Computed values

Tm2Si2O7 (space group P-1, triclinic) by r²SCAN => elastic stiffness constant C11 270 GPa, elastic stiffness constant C12 85.0 GPa, elastic stiffness constant C13 114 GPa, elastic stiffness constant C22 289 GPa, elastic stiffness constant C23 65.4 GPa, elastic stiffness constant C33 210 GPa
NbCuZnAl (space group Pmmm) by r²SCAN => elastic stiffness constant C11 234 GPa, elastic stiffness constant C12 109 GPa, elastic stiffness constant C13 104 GPa, elastic stiffness constant C22 232 GPa, elastic stiffness constant C23 104 GPa, elastic stiffness constant C33 218 GPa